compound & space group & method & result \\
\hline
PdTa & No. 129 & OFR2 & conventional cell volume 64.68 Å³; number of formula units Z 2 \\
MoTa & No. 227 & rev-vdW-DF2 & conventional cell volume 267.4 Å³; number of formula units Z 8 \\
MgCdZnO3 & P-3m1 & vdW-DF2 & conventional cell volume (Z = 2) 140.2 Å³ \\
AgCu$_{9}$ & No. 47 & r2SCAN+rVV10 & conventional cell volume (Z = 1) 119.0 Å³ \\
Cs$_{3}$RhTl$_{4}$ & No. 123 & r²SCAN & conventional cell volume (16 atoms) 757.4 Å³ \\
SrAg2Te2 & P-3m1 & SCAN & conventional cell volume (5 atoms) 144.5 Å³ \\
BGe$_{3}$Tb$_{5}$ & No. 193 & r²SCAN & conventional cell volume 414.4 Å³; number of atoms in the cell 18 \\
O$_{8}$Sc$_{2}$TaV & No. 82 & LDA+U & conventional cell volume (24 atoms) 244.8 Å³ \\
TiZrAg & I4mm & GGA-PBEsol & conventional cell volume (6 atoms) 111.3 Å³; volume per atom 18.55 Å³ \\
LaPd2 & P6/mmm & GGA-PBE & conventional cell volume (Z = 1) 68.49 Å³; volume per atom 22.83 Å³ \\
Heusler Fe$_{2}$SiTi & - & GGA-PBEsol & conventional cell volume 179.9 Å³; number of formula units Z 4; volume per atom 11.24 Å³ \\
LaRuAsO & P4/nmm & MACE-MPA-0 (machine-learned potential) & conventional cell volume (Z = 2) 141.4 Å³; volume per atom 17.67 Å³ \\